Calculations on AgPdInO4 in No. 74 with r²SCAN yield a constant-volume heat capacity (Cv, 50 K) of 30.1 J/(mol K), a constant-volume heat capacity (Cv, 100 K) of 60.2 J/(mol K), a constant-volume heat capacity (Cv, 200 K) of 109.9 J/(mol K), a constant-volume heat capacity (Cv, 298 K) of 137.9 J/(mol K), a constant-volume heat capacity (Cv, 600 K) of 163.8 J/(mol K) and a constant-volume heat capacity (Cv, 1000 K) of 170.8 J/(mol K).

With r²SCAN, we obtain for Ca2SiB2O7 in P-421m a constant-volume heat capacity (Cv, 50 K) of 11 J/(mol K), a constant-volume heat capacity (Cv, 100 K) of 54 J/(mol K), a constant-volume heat capacity (Cv, 200 K) of 132 J/(mol K), a constant-volume heat capacity (Cv, 298 K) of 184 J/(mol K), a constant-volume heat capacity (Cv, 600 K) of 256 J/(mol K) and a constant-volume heat capacity (Cv, 1000 K) of 282 J/(mol K).

Calculations on NiCo(TeO3)2 in No. 5 with r2SCAN+U yield a constant-volume heat capacity (Cv, 50 K) of 43 J/(mol K), a constant-volume heat capacity (Cv, 100 K) of 95 J/(mol K), a constant-volume heat capacity (Cv, 200 K) of 160 J/(mol K), a constant-volume heat capacity (Cv, 298 K) of 195 J/(mol K), a constant-volume heat capacity (Cv, 600 K) of 232 J/(mol K) and a constant-volume heat capacity (Cv, 1000 K) of 243 J/(mol K).

Calculations on NiGa2S4 in C2 with r²SCAN yield a constant-volume heat capacity (Cv, 50 K) of 37.8 J/(mol K), a constant-volume heat capacity (Cv, 100 K) of 84.0 J/(mol K), a constant-volume heat capacity (Cv, 200 K) of 136.5 J/(mol K), a constant-volume heat capacity (Cv, 298 K) of 155.4 J/(mol K), a constant-volume heat capacity (Cv, 600 K) of 169.4 J/(mol K) and a constant-volume heat capacity (Cv, 1000 K) of 172.9 J/(mol K).

With r²SCAN, we obtain for RbYbO2 in No. 166 a constant-volume heat capacity (Cv, 50 K) of 24.0 J/(mol K), a constant-volume heat capacity (Cv, 100 K) of 48.4 J/(mol K), a constant-volume heat capacity (Cv, 200 K) of 76.0 J/(mol K), a constant-volume heat capacity (Cv, 298 K) of 87.2 J/(mol K), a constant-volume heat capacity (Cv, 600 K) of 96.4 J/(mol K) and a constant-volume heat capacity (Cv, 1000 K) of 98.4 J/(mol K).

Calculations on calcium orthotellurate (Ca3TeO6) in No. 148 with r²SCAN yield a constant-volume heat capacity (Cv, 50 K) of 29 J/(mol K), a constant-volume heat capacity (Cv, 100 K) of 82 J/(mol K), a constant-volume heat capacity (Cv, 200 K) of 155 J/(mol K), a constant-volume heat capacity (Cv, 298 K) of 193 J/(mol K), a constant-volume heat capacity (Cv, 600 K) of 232 J/(mol K) and a constant-volume heat capacity (Cv, 1000 K) of 243 J/(mol K).

Calculations on PrPt3B in No. 99 with r²SCAN yield a constant-volume heat capacity (Cv, 50 K) of 47.5 J/(mol K), a constant-volume heat capacity (Cv, 100 K) of 82.5 J/(mol K), a constant-volume heat capacity (Cv, 200 K) of 105.5 J/(mol K), a constant-volume heat capacity (Cv, 298 K) of 114.0 J/(mol K), a constant-volume heat capacity (Cv, 600 K) of 121.5 J/(mol K) and a constant-volume heat capacity (Cv, 1000 K) of 123.5 J/(mol K).

Calculations on ordered AgAlTe0.5S1.5 in No. 5 with r²SCAN yield a constant-volume heat capacity (Cv, 50 K) of 32.8 J/(mol K), a constant-volume heat capacity (Cv, 100 K) of 56.0 J/(mol K), a constant-volume heat capacity (Cv, 200 K) of 80.4 J/(mol K), a constant-volume heat capacity (Cv, 298 K) of 89.6 J/(mol K), a constant-volume heat capacity (Cv, 600 K) of 96.8 J/(mol K) and a constant-volume heat capacity (Cv, 1000 K) of 98.8 J/(mol K).

Calculations on AgFeO4 in No. 2 with r2SCAN+U yield a constant-volume heat capacity (Cv, 50 K) of 21.0 J/(mol K), a constant-volume heat capacity (Cv, 100 K) of 52.2 J/(mol K), a constant-volume heat capacity (Cv, 200 K) of 95.4 J/(mol K), a constant-volume heat capacity (Cv, 298 K) of 117.0 J/(mol K), a constant-volume heat capacity (Cv, 600 K) of 139.2 J/(mol K) and a constant-volume heat capacity (Cv, 1000 K) of 145.8 J/(mol K).

With r2SCAN+rVV10, we obtain for Lu2CdSe4 in No. 227 a constant-volume heat capacity (Cv, 50 K) of 72.8 J/(mol K), a constant-volume heat capacity (Cv, 100 K) of 130.9 J/(mol K), a constant-volume heat capacity (Cv, 200 K) of 161.7 J/(mol K), a constant-volume heat capacity (Cv, 298 K) of 168.7 J/(mol K), a constant-volume heat capacity (Cv, 600 K) of 172.9 J/(mol K) and a constant-volume heat capacity (Cv, 1000 K) of 174.3 J/(mol K).

With r2SCAN+rVV10, we obtain for In3GaSb4 in P-43m a constant-volume heat capacity (Cv, 50 K) of 87.2 J/(mol K), a constant-volume heat capacity (Cv, 100 K) of 149.6 J/(mol K), a constant-volume heat capacity (Cv, 200 K) of 184.0 J/(mol K), a constant-volume heat capacity (Cv, 298 K) of 192.0 J/(mol K), a constant-volume heat capacity (Cv, 600 K) of 197.6 J/(mol K) and a constant-volume heat capacity (Cv, 1000 K) of 199.2 J/(mol K).

With r²SCAN, we obtain for Zn2SnO4 in P4122 a constant-volume heat capacity (Cv, 50 K) of 20.3 J/(mol K), a constant-volume heat capacity (Cv, 100 K) of 56.7 J/(mol K), a constant-volume heat capacity (Cv, 200 K) of 109.9 J/(mol K), a constant-volume heat capacity (Cv, 298 K) of 137.2 J/(mol K), a constant-volume heat capacity (Cv, 600 K) of 163.1 J/(mol K) and a constant-volume heat capacity (Cv, 1000 K) of 170.1 J/(mol K).

With r²SCAN, we obtain for Au2InGa2 in No. 194 a constant-volume heat capacity (Cv, 50 K) of 61.0 J/(mol K), a constant-volume heat capacity (Cv, 100 K) of 99.5 J/(mol K), a constant-volume heat capacity (Cv, 200 K) of 117.5 J/(mol K), a constant-volume heat capacity (Cv, 298 K) of 121.5 J/(mol K), a constant-volume heat capacity (Cv, 600 K) of 124.0 J/(mol K) and a constant-volume heat capacity (Cv, 1000 K) of 124.5 J/(mol K).

With r²SCAN, we obtain for AgZrSi2O7 in No. 5 a constant-volume heat capacity (Cv, 50 K) of 33 J/(mol K), a constant-volume heat capacity (Cv, 100 K) of 80 J/(mol K), a constant-volume heat capacity (Cv, 200 K) of 148 J/(mol K), a constant-volume heat capacity (Cv, 298 K) of 189 J/(mol K), a constant-volume heat capacity (Cv, 600 K) of 243 J/(mol K) and a constant-volume heat capacity (Cv, 1000 K) of 262 J/(mol K).

With r²SCAN, we obtain for europium(II) hydride (EuH2) in No. 62 a constant-volume heat capacity (Cv, 50 K) of 14.7 J/(mol K), a constant-volume heat capacity (Cv, 100 K) of 21.9 J/(mol K), a constant-volume heat capacity (Cv, 200 K) of 29.7 J/(mol K), a constant-volume heat capacity (Cv, 298 K) of 40.5 J/(mol K), a constant-volume heat capacity (Cv, 600 K) of 60.9 J/(mol K) and a constant-volume heat capacity (Cv, 1000 K) of 69.0 J/(mol K).

With r2SCAN+rVV10, we obtain for AgGa2AsSe2 in I-4m2 a constant-volume heat capacity (Cv, 50 K) of 54.6 J/(mol K), a constant-volume heat capacity (Cv, 100 K) of 99.6 J/(mol K), a constant-volume heat capacity (Cv, 200 K) of 132.6 J/(mol K), a constant-volume heat capacity (Cv, 298 K) of 141.6 J/(mol K), a constant-volume heat capacity (Cv, 600 K) of 147.6 J/(mol K) and a constant-volume heat capacity (Cv, 1000 K) of 148.8 J/(mol K).

Calculations on BaMn(PO4)2 in No. 12 with r2SCAN+U yield a constant-volume heat capacity (Cv, 50 K) of 32 J/(mol K), a constant-volume heat capacity (Cv, 100 K) of 79 J/(mol K), a constant-volume heat capacity (Cv, 200 K) of 151 J/(mol K), a constant-volume heat capacity (Cv, 298 K) of 196 J/(mol K), a constant-volume heat capacity (Cv, 600 K) of 259 J/(mol K) and a constant-volume heat capacity (Cv, 1000 K) of 283 J/(mol K).

With r2SCAN+U, we obtain for Mn5O8 in No. 12 a constant-volume heat capacity (Cv, 50 K) of 20 J/(mol K), a constant-volume heat capacity (Cv, 100 K) of 74 J/(mol K), a constant-volume heat capacity (Cv, 200 K) of 176 J/(mol K), a constant-volume heat capacity (Cv, 298 K) of 235 J/(mol K), a constant-volume heat capacity (Cv, 600 K) of 296 J/(mol K) and a constant-volume heat capacity (Cv, 1000 K) of 313 J/(mol K).

With r²SCAN, we obtain for KNaS2O7 in No. 2 a constant-volume heat capacity (Cv, 50 K) of 52 J/(mol K), a constant-volume heat capacity (Cv, 100 K) of 99 J/(mol K), a constant-volume heat capacity (Cv, 200 K) of 152 J/(mol K), a constant-volume heat capacity (Cv, 298 K) of 185 J/(mol K), a constant-volume heat capacity (Cv, 600 K) of 236 J/(mol K) and a constant-volume heat capacity (Cv, 1000 K) of 258 J/(mol K).

Calculations on ottemannite tin sesquisulfide (Sn2S3) with r2SCAN+rVV10 yield a constant-volume heat capacity (Cv, 50 K) of 35.0 J/(mol K), a constant-volume heat capacity (Cv, 100 K) of 71.5 J/(mol K), a constant-volume heat capacity (Cv, 200 K) of 105.0 J/(mol K), a constant-volume heat capacity (Cv, 298 K) of 115.0 J/(mol K), a constant-volume heat capacity (Cv, 600 K) of 122.0 J/(mol K) and a constant-volume heat capacity (Cv, 1000 K) of 124.0 J/(mol K). As measured, it has a heat capacity of 28.711 cal/(mol K) (298 K).

Calculations on indium fluoride (InF3) in No. 167 with r²SCAN yield a constant-volume heat capacity (Cv, 50 K) of 20.8 J/(mol K), a constant-volume heat capacity (Cv, 100 K) of 46.0 J/(mol K), a constant-volume heat capacity (Cv, 200 K) of 73.2 J/(mol K), a constant-volume heat capacity (Cv, 298 K) of 84.8 J/(mol K), a constant-volume heat capacity (Cv, 600 K) of 95.6 J/(mol K) and a constant-volume heat capacity (Cv, 1000 K) of 98.0 J/(mol K). In experiments on it, the heat capacity is 92 J/(mol K) (298 K).

Calculations on Ca2MoF8 in No. 12 with r2SCAN+U yield a constant-volume heat capacity (Cv, 50 K) of 35 J/(mol K), a constant-volume heat capacity (Cv, 100 K) of 101 J/(mol K), a constant-volume heat capacity (Cv, 200 K) of 191 J/(mol K), a constant-volume heat capacity (Cv, 298 K) of 230 J/(mol K), a constant-volume heat capacity (Cv, 600 K) of 262 J/(mol K) and a constant-volume heat capacity (Cv, 1000 K) of 270 J/(mol K).

Calculations on BaAl2Te2Se2 in No. 66 with r2SCAN+rVV10 yield a constant-volume heat capacity (Cv, 50 K) of 72.8 J/(mol K), a constant-volume heat capacity (Cv, 100 K) of 116.2 J/(mol K), a constant-volume heat capacity (Cv, 200 K) of 151.2 J/(mol K), a constant-volume heat capacity (Cv, 298 K) of 162.4 J/(mol K), a constant-volume heat capacity (Cv, 600 K) of 171.5 J/(mol K) and a constant-volume heat capacity (Cv, 1000 K) of 173.6 J/(mol K).

Calculations on BaInVF6 in P3m1 with r2SCAN+U yield a constant-volume heat capacity (Cv, 50 K) of 69.3 J/(mol K), a constant-volume heat capacity (Cv, 100 K) of 125.1 J/(mol K), a constant-volume heat capacity (Cv, 200 K) of 179.1 J/(mol K), a constant-volume heat capacity (Cv, 298 K) of 199.8 J/(mol K), a constant-volume heat capacity (Cv, 600 K) of 217.8 J/(mol K) and a constant-volume heat capacity (Cv, 1000 K) of 222.3 J/(mol K).

Calculations on Mg6ZrO8 in No. 225 with r²SCAN yield a constant-volume heat capacity (Cv, 50 K) of 16 J/(mol K), a constant-volume heat capacity (Cv, 100 K) of 84 J/(mol K), a constant-volume heat capacity (Cv, 200 K) of 218 J/(mol K), a constant-volume heat capacity (Cv, 298 K) of 285 J/(mol K), a constant-volume heat capacity (Cv, 600 K) of 348 J/(mol K) and a constant-volume heat capacity (Cv, 1000 K) of 364 J/(mol K).

Calculations on DyAsSe in No. 62 with r²SCAN yield a constant-volume heat capacity (Cv, 50 K) of 26.4 J/(mol K), a constant-volume heat capacity (Cv, 100 K) of 54.3 J/(mol K), a constant-volume heat capacity (Cv, 200 K) of 68.7 J/(mol K), a constant-volume heat capacity (Cv, 298 K) of 72.0 J/(mol K), a constant-volume heat capacity (Cv, 600 K) of 74.1 J/(mol K) and a constant-volume heat capacity (Cv, 1000 K) of 74.7 J/(mol K).

With r²SCAN, we obtain for K5ThF9 in No. 36 a constant-volume heat capacity (Cv, 50 K) of 104 J/(mol K), a constant-volume heat capacity (Cv, 100 K) of 218 J/(mol K), a constant-volume heat capacity (Cv, 200 K) of 314 J/(mol K), a constant-volume heat capacity (Cv, 298 K) of 344 J/(mol K), a constant-volume heat capacity (Cv, 600 K) of 366 J/(mol K) and a constant-volume heat capacity (Cv, 1000 K) of 370 J/(mol K).

With r²SCAN, we obtain for PbTa4O11 in No. 155 a constant-volume heat capacity (Cv, 50 K) of 61 J/(mol K), a constant-volume heat capacity (Cv, 100 K) of 134 J/(mol K), a constant-volume heat capacity (Cv, 200 K) of 243 J/(mol K), a constant-volume heat capacity (Cv, 298 K) of 302 J/(mol K), a constant-volume heat capacity (Cv, 600 K) of 368 J/(mol K) and a constant-volume heat capacity (Cv, 1000 K) of 387 J/(mol K).

Calculations on In2MoO6 in P42/mnm with r²SCAN yield a constant-volume heat capacity (Cv, 50 K) of 27.0 J/(mol K), a constant-volume heat capacity (Cv, 100 K) of 72.9 J/(mol K), a constant-volume heat capacity (Cv, 200 K) of 139.5 J/(mol K), a constant-volume heat capacity (Cv, 298 K) of 173.7 J/(mol K), a constant-volume heat capacity (Cv, 600 K) of 208.8 J/(mol K) and a constant-volume heat capacity (Cv, 1000 K) of 218.7 J/(mol K).

With r²SCAN, we obtain for zinc blende beryllium polonide (BePo) in No. 216 a constant-volume heat capacity (Cv, 50 K) of 16.8 J/(mol K), a constant-volume heat capacity (Cv, 100 K) of 24.8 J/(mol K), a constant-volume heat capacity (Cv, 200 K) of 36.6 J/(mol K), a constant-volume heat capacity (Cv, 298 K) of 42.6 J/(mol K), a constant-volume heat capacity (Cv, 600 K) of 47.8 J/(mol K) and a constant-volume heat capacity (Cv, 1000 K) of 49.2 J/(mol K).

With r²SCAN, we obtain for GaAl(BO3)2 in R-3 a constant-volume heat capacity (Cv, 50 K) of 6 J/(mol K), a constant-volume heat capacity (Cv, 100 K) of 34 J/(mol K), a constant-volume heat capacity (Cv, 200 K) of 100 J/(mol K), a constant-volume heat capacity (Cv, 298 K) of 144 J/(mol K), a constant-volume heat capacity (Cv, 600 K) of 207 J/(mol K) and a constant-volume heat capacity (Cv, 1000 K) of 231 J/(mol K).

With r2SCAN+U, we obtain for Ca3Mn2Si3O12 in No. 88 a constant-volume heat capacity (Cv, 50 K) of 26 J/(mol K), a constant-volume heat capacity (Cv, 100 K) of 112 J/(mol K), a constant-volume heat capacity (Cv, 200 K) of 260 J/(mol K), a constant-volume heat capacity (Cv, 298 K) of 346 J/(mol K), a constant-volume heat capacity (Cv, 600 K) of 446 J/(mol K) and a constant-volume heat capacity (Cv, 1000 K) of 478 J/(mol K).